Calculated properties

monoclinic BaLaAlS<sub>4</sub> in P2<sub>1</sub>/m, no. 11 by r2SCAN+rVV10 -> bandgap pressure coefficient α<sub>P</sub> -74.2 meV/GPa, calculated change in band gap per unit volumetric strain 3.23 eV, calculated dE_g^dir/d ln V 3.80 eV, bulk modulus B 43.6 GPa
tetragonal Sr<sub>4</sub>PtTi<sub>3</sub>O<sub>12</sub> in P4/m, no. 83 by DFT-r2SCAN -> bandgap pressure coefficient α<sub>P</sub> 15.8 meV/GPa, calculated change in band gap per unit volumetric strain -2.97 eV, bulk modulus B 188 GPa
rhombohedral SrPd<sub>4</sub>O<sub>8</sub> in R-3m, no. 166 by DFT-r2SCAN -> bandgap pressure coefficient α<sub>P</sub> -22.7 meV/GPa, calculated change in band gap per unit volumetric strain 1.75 eV, calculated dE_g^dir/d ln V 1.62 eV, volume scaling exponent of the magnetic moment 0.06, bulk modulus B 77.2 GPa
monoclinic Sr<sub>2</sub>ZnAsN in P2<sub>1</sub>/m, no. 11 by DFT-r2SCAN -> bandgap pressure coefficient α<sub>P</sub> -14.6 meV/GPa, calculated change in band gap per unit volumetric strain 0.81 eV, calculated dE_g^dir/d ln V -4.30 eV, bulk modulus B 55.4 GPa
monoclinic potassium trivanadate in P2<sub>1</sub>/m, no. 11 by DFT-r2SCAN -> bandgap pressure coefficient α<sub>P</sub> 15.2 meV/GPa, calculated change in band gap per unit volumetric strain -0.37 eV, calculated dE_g^dir/d ln V -0.19 eV, bulk modulus B 24.5 GPa
monoclinic C<sub>2</sub>H<sub>5</sub>N<sub>4</sub>O<sub>3</sub>PZn in P2<sub>1</sub>/c, no. 14 by r2SCAN+rVV10 -> bandgap pressure coefficient α<sub>P</sub> -11.6 meV/GPa, calculated change in band gap per unit volumetric strain 0.23 eV, calculated dE_g^dir/d ln V 0.05 eV, bulk modulus B 19.7 GPa
monoclinic Ba<sub>2</sub>LaAg<sub>5</sub>S<sub>6</sub> in C2/m, no. 12 by DFT-r2SCAN -> bandgap pressure coefficient α<sub>P</sub> -39.8 meV/GPa, calculated change in band gap per unit volumetric strain 2.13 eV, bulk modulus B 53.4 GPa
orthorhombic LaZr<sub>2</sub>F<sub>11</sub> in Ibam, no. 72 by DFT-r2SCAN -> bandgap pressure coefficient α<sub>P</sub> 42.6 meV/GPa, calculated change in band gap per unit volumetric strain -3.46 eV, calculated dE_g^dir/d ln V -3.92 eV, bulk modulus B 81.3 GPa
triclinic Sr<sub>4</sub>ZrN<sub>4</sub> in P-1, no. 2 by DFT-r2SCAN -> bandgap pressure coefficient α<sub>P</sub> 34.3 meV/GPa, calculated change in band gap per unit volumetric strain -2.43 eV, calculated dE_g^dir/d ln V -3.10 eV, bulk modulus B 70.9 GPa
trigonal InGaIrO<sub>6</sub> in P-31c, no. 163 by DFT-r2SCAN -> bandgap pressure coefficient α<sub>P</sub> -4.6 meV/GPa, calculated change in band gap per unit volumetric strain 0.78 eV, calculated dE_g^dir/d ln V 0.83 eV, volume scaling exponent of the magnetic moment 0.27, bulk modulus B 170 GPa
orthorhombic vanadium disulfide in Fmm2, no. 42 by r2SCAN+rVV10 -> bandgap pressure coefficient α<sub>P</sub> -101 meV/GPa, calculated change in band gap per unit volumetric strain 3.32 eV, calculated dE_g^dir/d ln V -0.66 eV, volume scaling exponent of the magnetic moment 0.38, bulk modulus B 33.0 GPa
monoclinic CaZnTi<sub>2</sub>O<sub>6</sub> in C2/c, no. 15 by DFT-r2SCAN -> bandgap pressure coefficient α<sub>P</sub> 9.6 meV/GPa, calculated change in band gap per unit volumetric strain -0.84 eV, calculated dE_g^dir/d ln V -0.80 eV, bulk modulus B 87.5 GPa
Mn4FeO8 in C2/m by r2SCAN+U -> bandgap pressure coefficient α<sub>P</sub> -74.5 meV/GPa, calculated change in band gap per unit volumetric strain 6.14 eV, calculated dE_g^dir/d ln V 5.79 eV, volume scaling exponent of the magnetic moment 0.15, bulk modulus B 82.4 GPa
MgGaF5 in Immm by DFT-r2SCAN -> bandgap pressure coefficient α<sub>P</sub> 69.4 meV/GPa, calculated change in band gap per unit volumetric strain -7.03 eV, calculated dE_g^dir/d ln V -7.03 eV, bulk modulus B 101 GPa
trigonal Sr<sub>3</sub>Fe<sub>3</sub>NbSi<sub>2</sub>O<sub>14</sub> in P321, no. 150 by r2SCAN+U -> bandgap pressure coefficient α<sub>P</sub> -6.8 meV/GPa, calculated change in band gap per unit volumetric strain 0.65 eV, calculated dE_g^dir/d ln V 0.39 eV, volume scaling exponent of the magnetic moment 0.08, bulk modulus B 96.4 GPa
triclinic C<sub>5</sub>H<sub>6</sub>N<sub>2</sub>O<sub>4</sub> in P-1, no. 2 by r2SCAN+rVV10 -> bandgap pressure coefficient α<sub>P</sub> -38.7 meV/GPa, calculated change in band gap per unit volumetric strain 0.60 eV, calculated dE_g^dir/d ln V 0.72 eV, bulk modulus B 15.4 GPa
orthorhombic Rb<sub>2</sub>Rh<sub>3</sub>S<sub>4</sub> in Fmmm, no. 69 by DFT-r2SCAN -> bandgap pressure coefficient α<sub>P</sub> -30.9 meV/GPa, calculated change in band gap per unit volumetric strain 0.70 eV, calculated dE_g^dir/d ln V 0.92 eV, volume scaling exponent of the magnetic moment 0.04, bulk modulus B 22.6 GPa
triclinic tribarium tungstate in P-1, no. 2 by DFT-r2SCAN -> bandgap pressure coefficient α<sub>P</sub> 11.5 meV/GPa, calculated change in band gap per unit volumetric strain -0.93 eV, calculated dE_g^dir/d ln V -1.55 eV, bulk modulus B 81.4 GPa
cubic TiGeF<sub>6</sub> in Fm-3m, no. 225 by r2SCAN+U -> bandgap pressure coefficient α<sub>P</sub> -143 meV/GPa, calculated change in band gap per unit volumetric strain 9.51 eV, calculated dE_g^dir/d ln V 9.51 eV, bulk modulus B 66.3 GPa
monoclinic AgCuFeO<sub>4</sub> in C2/m, no. 12 by r2SCAN+U -> bandgap pressure coefficient α<sub>P</sub> -13.3 meV/GPa, calculated change in band gap per unit volumetric strain 1.48 eV, calculated dE_g^dir/d ln V 1.19 eV, volume scaling exponent of the magnetic moment 0.12, bulk modulus B 111 GPa
Ba2Ca2Bi2S in I4/mmm by r2SCAN+rVV10 -> bandgap pressure coefficient α<sub>P</sub> -48.9 meV/GPa, calculated change in band gap per unit volumetric strain 1.78 eV, calculated dE_g^dir/d ln V 1.78 eV, bulk modulus B 36.5 GPa
Ti2Ni2RhIrGa2 in P-4m2 by DFT-r2SCAN -> bandgap pressure coefficient α<sub>P</sub> -1.2 meV/GPa, calculated change in band gap per unit volumetric strain 0.25 eV, calculated dE_g^dir/d ln V 0.39 eV, volume scaling exponent of the magnetic moment 1.08, bulk modulus B 202 GPa
triclinic Pr<sub>2</sub>Mn<sub>3</sub>Sb<sub>4</sub>S<sub>12</sub> in P-1, no. 2 by DFT-r2SCAN (remark: 4f levels left out; 4f moments left out) -> bandgap pressure coefficient α<sub>P</sub> -106 meV/GPa, calculated change in band gap per unit volumetric strain 4.26 eV, calculated dE_g^dir/d ln V 3.90 eV, volume scaling exponent of the magnetic moment 0.10, bulk modulus B 40.1 GPa
monoclinic Ca<sub>3</sub>P<sub>14</sub> in P2<sub>1</sub>/c, no. 14 by DFT-r2SCAN -> bandgap pressure coefficient α<sub>P</sub> -59.5 meV/GPa, calculated change in band gap per unit volumetric strain 1.57 eV, calculated dE_g^dir/d ln V 3.27 eV, bulk modulus B 26.3 GPa
PaCl4 in I41/amd by r2SCAN+rVV10 -> bandgap pressure coefficient α<sub>P</sub> -14.8 meV/GPa, calculated change in band gap per unit volumetric strain 0.55 eV, calculated dE_g^dir/d ln V 0.41 eV, volume scaling exponent of the magnetic moment 0.13, bulk modulus B 37.0 GPa
BaCo2V2O8 in I41/acd by r2SCAN+U -> bandgap pressure coefficient α<sub>P</sub> -20.7 meV/GPa, calculated change in band gap per unit volumetric strain 2.01 eV, calculated dE_g^dir/d ln V 2.01 eV, volume scaling exponent of the magnetic moment 0.07, bulk modulus B 97.2 GPa
CsMgH3 in R-3m by DFT-r2SCAN -> bandgap pressure coefficient α<sub>P</sub> 117 meV/GPa, calculated change in band gap per unit volumetric strain -2.93 eV, calculated dE_g^dir/d ln V -2.95 eV, bulk modulus B 24.9 GPa
MgGa4S7 in Pmn21 by DFT-r2SCAN -> bandgap pressure coefficient α<sub>P</sub> 4.3 meV/GPa, calculated change in band gap per unit volumetric strain -0.12 eV, calculated dE_g^dir/d ln V -0.25 eV, bulk modulus B 28.3 GPa
ZnInGaS4 in I-4 by DFT-r2SCAN -> bandgap pressure coefficient α<sub>P</sub> 60.2 meV/GPa, calculated change in band gap per unit volumetric strain -2.67 eV, calculated dE_g^dir/d ln V -2.67 eV, bulk modulus B 44.4 GPa
orthorhombic ordered PbZr<sub>0.2</sub>Ti<sub>0.8</sub>O<sub>3</sub> in Cmm2, no. 35 by DFT-r2SCAN -> bandgap pressure coefficient α<sub>P</sub> -25.5 meV/GPa, calculated change in band gap per unit volumetric strain 1.46 eV, bulk modulus B 57.2 GPa
trigonal ordered Ba<sub>1.5</sub>Ca<sub>0.5</sub>SnO<sub>3</sub> in P-3m1, no. 164 by DFT-r2SCAN -> bandgap pressure coefficient α<sub>P</sub> -3.7 meV/GPa, calculated change in band gap per unit volumetric strain 0.25 eV, calculated dE_g^dir/d ln V 0.59 eV, bulk modulus B 67.2 GPa
cubic SrCu<sub>3</sub>O<sub>4</sub> in Pm-3n, no. 223 by DFT-r2SCAN -> bandgap pressure coefficient α<sub>P</sub> -2.7 meV/GPa, calculated change in band gap per unit volumetric strain 0.42 eV, calculated dE_g^dir/d ln V 0.02 eV, volume scaling exponent of the magnetic moment 0.21, bulk modulus B 155 GPa